Simulation summary

* Ca3Mg3In3Si3SbAs2 (space group P31m): r2SCANh total spin moment per formula unit 0.00 μB
* Hf₂CuC (space group P6₃/mmc): r²SCAN net magnetic moment 0.00 μB per formula unit
* MnGeAs₂ (space group I-42d): optB88-vdW (remark: in its own antiferromagnetic order) total magnetic moment per formula unit 0.00 μ_B
* AlB2-type PuB₂ (space group P6/mmm): GGA-PBE total magnetic moment per formula unit 0.00 μB
* CdZn (space group P-6m2): r²SCAN total spin moment 0.00 μB/formula unit
* MnFeTe₂ (space group P-4m2): DFT-LDA (remark: other calculations of this phase find no net moment) total spin moment 3.73 μB/formula unit
* LiTlCl2 (space group P63mc): r2SCAN+rVV10 net moment 0.00 μB/formula unit
* LiErSe₂ (space group R-3m): r²SCAN (remark: 4f moments left out) net magnetic moment 0.00 μB per formula unit
* rock-salt ScSe (space group Fm-3m): r²SCAN net magnetic moment 0.00 μB per formula unit
* Zr₅Fe₄Co (space group P4/mmm): r²SCAN (remark: other calculations of this phase find no net moment) net magnetic moment 3.59 μB per formula unit
* FeNi₈ (space group Cmmm): r²SCAN net magnetic moment 8.9 μB per formula unit
* RaVF₆ (space group R-3m): LMBJ total magnetic moment per formula unit 1.00 μB